DFT results

Compound & Symmetry & Theory & Result \\
\hline
ZrNbCo4 intermetallic & F-43m, cubic & DFT (PBEsol) & unit-cell volume (Z = 4) 303.3 Å³ \\
SbTaO4 & Cmmm & DFT (PBEsol) & conventional cell volume 160.9 Å³; number of formula units Z 2 \\
palladium nickel germanide PdNiGe2 & P21/m, monoclinic & DFT (r2SCAN) & cell volume (Z = 2) 118.0 Å³ \\
Cu8AgPd5In6Sn4 & Pm, monoclinic & PET-OMAD-S (machine-learned potential) & conventional cell volume (Z = 1) 444.7 Å³; volume per atom 18.53 Å³ \\
NiPt intermetallic & R-3m, rhombohedral & DFT (LDA) & volume of the conventional unit cell (hexagonal axes) 76.44 Å³; number of atoms in the cell 6; volume per atom 12.74 Å³ \\
In4GaAs2Sb3 & Cm, monoclinic & PET-OMAD-S (machine-learned potential) & unit cell volume (20 atoms) 613.8 Å³ \\
TbCuGe & P63mc & DFT (r2SCAN) & unit-cell volume 114.6 Å³; number of atoms in the cell 6; volume per atom 19.10 Å³ \\
Ga3Al2Bi5 & C2 & PET-OMat-S (machine-learned potential) & unit cell volume 676.2 Å³; number of atoms in the cell 20 \\
Mn3Co9O16 & P-4m2 & PBE+U & volume of the unit cell (Z = 1) 278.9 Å³; volume per atom 9.960 Å³ \\
MgV4O5 & C2/m & r2SCAN+U & cell volume V (Z = 2) 198.2 Å³ \\
In3GaSn2 intermetallic & Cmmm, orthorhombic & DFT (r2SCAN) & unit cell volume 320.6 Å³; number of formula units Z 2 \\
zinc rhodium fluoride ZnRhF6 & R-3, rhombohedral & DFT (r2SCAN) & unit cell volume (hexagonal axes, Z = 3) 292.0 Å³ \\
MnFe2 & Fmmm & DFT (PBEsol) & unit cell volume 128.5 Å³; number of atoms in the cell 12 \\
Hf2NbMo3N6 & P-62m & PET-OMat-S (machine-learned potential) & unit cell volume (12 atoms) 130.0 Å³ \\
AgZr3 intermetallic & P-6m2, hexagonal & DFT (LDA) & unit cell volume 81.02 Å³; number of atoms in the cell 4 \\
KLaRu2O6 & Amm2 & DFT (PBE) & unit cell volume 250.3 Å³; number of atoms in the cell 20; volume per atom 12.51 Å³ \\
mercury cadmium sulfide HgCd2S3 & P3m1, trigonal & DFT (PBEsol) & unit cell volume 150.3 Å³; number of atoms in the cell 6; volume per atom 25.05 Å³ \\
calcium silver bismuth telluride CaAgBiTe3 & P3m1, trigonal & r2SCAN+rVV10 & unit cell volume (Z = 1) 183.5 Å³; volume per atom 30.59 Å³ \\
zinc scandium sulfide Zn3ScS4 & Cmmm, orthorhombic & vdW-DF-C09 & unit cell volume 265.1 Å³; number of atoms in the cell 16 \\
niobium titanium tungsten nitride NbTi2W3N6 & P3m1, trigonal & DFT (PBEsol) & unit cell volume 118.6 Å³; number of formula units Z 1 \\
calcium molybdenum phosphide CaMo3P & R-3m, rhombohedral & DFT (r2SCAN) & volume of the unit cell (hexagonal axes) 2832 Å³; number of atoms in the cell 150; volume per atom 18.88 Å³ \\
rubidium scandium uranium telluride Rb2Sc2UTe6 & C2/m, monoclinic & r2SCAN+rVV10 & unit-cell volume 821.3 Å³; number of atoms in the cell 22 \\
MgLi2SnSe3Te & Cm & DFT (PBEsol) & volume of the conventional unit cell (16 atoms) 426.1 Å³; volume per atom 26.63 Å³ \\
AgAlSiTe4 & I-4, tetragonal & DFT (PBEsol) & volume of the unit cell 413.6 Å³; number of formula units Z 2; volume per atom 29.54 Å³ \\
V3Se5 & P-1 & r2SCAN+rVV10 & unit cell volume (Z = 8) 1280 Å³ \\
HgZn2Cd2STe4 & P1, triclinic & DFT (PBEsol) & unit cell volume 591.1 Å³; number of formula units Z 2; volume per atom 29.55 Å³ \\
barium beryllium sulfide BaBeS2 & P3m1, trigonal & PET-OMat-S+D3(BJ) (machine-learned potential) & unit-cell volume 99.53 Å³; number of atoms in the cell 4; volume per atom 24.88 Å³ \\
hafnium tin carbide Hf3SnC & Cmcm, orthorhombic & DFT (r2SCAN) & cell volume V (Z = 4) 363.6 Å³; volume per atom 18.18 Å³ \\
yttrium scandium indium nitride YSc2InN4 & P4mm, tetragonal & DFT (PBEsol) & unit-cell volume 98.95 Å³; number of atoms in the cell 8 \\
zirconium lead oxide ZrPbO4 & I41/a, tetragonal & DFT (PBEsol) & unit-cell volume 289.3 Å³; number of atoms in the cell 24 \\
barium strontium gold phosphide BaSrAu2P2 & P-3m1, trigonal & DFT (r2SCAN) & volume of the conventional unit cell (6 atoms) 146.6 Å³; volume per atom 24.43 Å³ \\
hexagonal Gd2O3 & P-3m1 & DFT (r2SCAN) & cell volume V 71.00 Å³; number of atoms in the cell 5; volume per atom 14.20 Å³ \\